Fr₂GaF₅ [P4/mmm] by r2SCAN shifted to the HSE06 gap → ordinary-ray index of refraction at a wavelength of 589 nm 1.49, RI at 589 nm (along c) 1.50
UO₂(SeO₄) [P2₁/c] by HSE06 → computed E_g (direct) 4.39 eV, computed E_g^SOC 4.07 eV, computed direct band gap with SOC 4.07 eV
PtSiSb [P21/c] by HSE06 → computed VBM–CBM gap 0.34 eV
Rb₂PbNiCl₆ [Fm3̄m] by HSE06 → computed E_g (direct) 3.43 eV, computed E_g^SOC 3.19 eV
Sc₃MgGa [Cmcm] by r2SCAN → net spin moment 0.17 μB per atom
Tl₂PaTaO₈ [Cmmm] by r2SCAN → E above hull 43 meV per atom, energy of cohesion 5.76 eV/atom, ρ 9.31 g/cc, formation energy E_f calculated with spin–orbit coupling (SOC) -2.310 eV/atom
HfZr₂S₃Se₃ [Cm], under biaxial strain of -0.8% in the (001) plane by r2SCAN+D3(BJ) → volume per atom 23.7 A^3/atom
Ba₂BiNbO₆ [R3̄], gap: G0W0, wavelength: 193, period: 100, width: 30, height: 150 by r2SCAN with the gap of G0W0 from r2SCAN, with independent particles → n_film(193 nm) 2.48, extinction coefficient κ of the film at a wavelength of 193 nm 1.68